Calculated properties

[rSCAN] orthorhombic Mg2Cd3AuCu2 in C222, no. 21 (remark: doubtful: it includes the strain energy of another functional's geometry): formation energy per atom = -0.1 eV per atom
[r2SCAN+rVV10] tetragonal BaTiN2 in P4/nmm, no. 129: formation energy per atom = -1.6 eV per atom
[GGA-PBEsol] monoclinic H4CrO2Cl2 in C2/m, no. 12, all spins aligned parallel: unit-cell edge length a = 7.601 Å, unit-cell edge length b = 8.297 Å, lattice parameter c = 3.802 Å, crystallographic density D_x = 2.301 g/cc, average nearest-neighbour interatomic distance = 1.349 Å
[OFR2] orthorhombic In4Al3Sb7 in Imm2, no. 44, neutral vacant In site (site 1 of 2), 28-atom cell, chemical potentials of the pure elements (remark: doubtful: it includes the strain energy of another functional's geometry): formation energy = 2.9 eV
[r²SCAN] trigonal Li2CeP2 in P-3m1, no. 164: ν of the strongest IR band = 316 cm⁻¹, infrared intensity I_IR of the strongest IR-active phonon = 1419 km/mol, ΣI_IR = 3527 km/mol, wavenumber of the highest-lying longitudinal polar phonon = 410 cm⁻¹
[HSE] triclinic ordered GaAlTe1.5Se1.5 in P1, no. 1: harmonic mean of the directional hole effective masses = 0.566 mₑ, GaAlTe3–GaAlSe3 mixing energy (Cc endmembers as reference) = 30.59 meV atom⁻¹
[r²SCAN] hexagonal ZrNiGa in P-62m, no. 189: Bader volume averaged over Zr sites = 13.9 Å3, Bader volume averaged over Ni sites = 16.4 Å3, Bader volume averaged over Ga sites = 16.4 Å3
[r2SCAN+rVV10] SrMgI4 in P2/m: Bader volume averaged over Sr sites = 20.0 Å3, Bader volume averaged over Mg sites = 6.8 Å3, Bader volume averaged over I sites = 52.3 Å3
[GW (G₀W₀@r2SCAN)] monoclinic strontium metatantalate in C2/m, no. 12: computed E_g^dir = 6.71 eV, quasiparticle weight at the valence band maximum = 0.77, spectral weight of the quasiparticle peak at the CBM = 0.82, computed electronic band gap E_g with SOC included = 6.70 eV, computed minimum direct band gap with spin-orbit coupling = 6.70 eV [observed: SrTa2O6 (orthorhombic, Pnma): band gap 4.4 eV; SrTa2O6 (phase not stated): band gap 4.4 eV (powder)]
[r2SCAN+SOC] monoclinic ordered SrTe0.5Se0.25S0.25 in P2/m, no. 10: r2SCAN E_g w/ SOC = 1.85 eV
[r2SCAN with HSE06 band edges] rhombohedral In6TeO12 in R-3, no. 148, substitutional Sb on the Te site: unpaired electron count at charge +1 = 0.00, unpaired electron count at charge 0 = 1, unpaired electron count at charge -1 = 0.00
[r2SCAN+U] MnInMoF6 in P-31c, at 300 K: median heat-carrier speed in the least thermally conductive direction = 1.0 km s⁻¹, median phonon scattering time for heat-carrying modes in the direction of poorest heat conduction = 2.3 ps
[r2SCAN+SOC] SrLa2PtO5 in P4/mbm: valence-band spin-splitting energy = 0.00 meV, linear spin-splitting coefficient for holes = 0.00 eV Å, spin-orbit-induced spin splitting in the conduction band = 0.00 meV, conduction band spin splitting parameter α_c = 0.00 eV Å
[r²SCAN] monoclinic BiP5 in P21/m, no. 11: stiffness matrix element C46 = -9.3 GPa
[LAK] CrIn4 in Im-3m: average DOS within approximately ±0.2 eV of the Fermi level = 0.142 states/eV per atom
[r²SCAN] orthorhombic Cr3MnB4 in Pmm2, no. 25: 3d orbital population per Cr atom (occupied states) = 5.1, Cr 3d-band center vs. E_F (occupied states) = -2.83 eV, 3d orbital population per Mn atom (occupied states) = 5.7, Mn 3d-band center vs. E_F (occupied states) = -2.90 eV, 2p orbital population per B atom (occupied states) = 2.6, B 2p-band center vs. E_F (occupied states) = -5.32 eV